H in I4/mmm / PET-MAD-S 1.6+D3(BJ) (machine-learned potential) / volume of the conventional unit cell: 54.92 Å³ / number of atoms in the cell: 4 / volume per atom: 13.73 Å³
AuLaPbSeTe₂ in Cmcm, No. 63 / PET-OMAD-S (machine-learned potential) / cell volume: 680.7 Å³ / number of formula units Z: 4
marcasite RuP₂ / SevenNet-l3i5 (machine-learned potential) / unit cell volume (Z = 2): 88.43 Å³ / volume per atom: 14.74 Å³
Hf5ZrSn2Ge in Amm2 / TM / volume of the unit cell (Z = 2): 375.4 Å³ / volume per atom: 20.86 Å³
ZrGdF₇ in P2₁, No. 4 / r2SCAN / unit cell volume (Z = 2): 287.6 Å³
stannite SnZnAg₂Te₄ / HSE06 / cell volume V: 519.0 Å³ / number of formula units Z: 2
LaBaO₂ in P6₃/mmc, No. 194 / r2SCAN / volume of the unit cell (Z = 2): 156.6 Å³
SrCuAsSe3 in P21/m / r2SCAN / cell volume: 285.5 Å³ / number of atoms in the cell: 12
Bi₃O₄Cl in C2/c, No. 15 / revPBE / unit cell volume (Z = 4): 674.2 Å³
HfZr2Ti2N5 in R3m / PET-OMAD-S (machine-learned potential) / unit-cell volume (hexagonal axes): 321.7 Å³ / number of atoms in the cell: 30
wurtzite BeO in P6₃mc, No. 186 / PBE / unit-cell volume (4 atoms): 28.10 Å³
In3Al2P4Sb in R3m / PBEsol / unit cell volume (hexagonal axes): 746.2 Å³ / number of formula units Z: 3 / volume per atom: 24.87 Å³
Mg2Ga2O5 in P21 / r2SCAN / cell volume: 236.9 Å³ / number of atoms in the cell: 18 / volume per atom: 13.16 Å³
NaAgZn2In2S6 in Pm / PBEsol / unit-cell volume: 275.4 Å³ / number of atoms in the cell: 12 / volume per atom: 22.95 Å³
fluorite-type NbH2 in Fm-3m / r2SCAN / unit cell volume: 93.96 Å³ / number of atoms in the cell: 12 / volume per atom: 7.830 Å³
Nb₃KS₆ in P2₁/m, No. 11 / PBEsol / conventional cell volume: 932.8 Å³ / number of formula units Z: 4
HgPbSSe in R3m, No. 160 / LDA / unit cell volume (hexagonal axes): 279.6 Å³ / number of atoms in the cell: 12 / volume per atom: 23.30 Å³
Na₂KPO₄ in I4̄2m, No. 121 / r2SCAN / cell volume: 220.3 Å³ / number of atoms in the cell: 16 / volume per atom: 13.77 Å³
MoW₃ in Cmmm, No. 65 / MACE-MPA-0 (machine-learned potential) / cell volume V: 127.5 Å³ / number of formula units Z: 2 / volume per atom: 15.93 Å³
AuAgSr₂O₄ in C2/m, No. 12 / MS0 / unit cell volume (16 atoms): 253.7 Å³
Nb₂PuO₈ in C2/m, No. 12 / r²SCAN+U / volume of the conventional unit cell: 276.5 Å³ / number of formula units Z: 2
C₉H₅N in P1̄, No. 2 / rVV10 / volume of the conventional unit cell (30 atoms): 325.3 Å³
HfSc₂P₂ in Immm, No. 71 / MACE-MPA-0 (machine-learned potential) / unit cell volume (10 atoms): 200.9 Å³
SrNbO3 in I4/mcm / r2SCAN / unit cell volume (20 atoms): 261.9 Å³